| Formula | Space group | Method | Unit cell volume (38 atoms) [Å³] | Volume per atom [Å³] |
|---|---|---|---|---|
| K2Co3V2O8(OH)2 | C2/m | r²SCAN+U | 457.9 | 12.05 |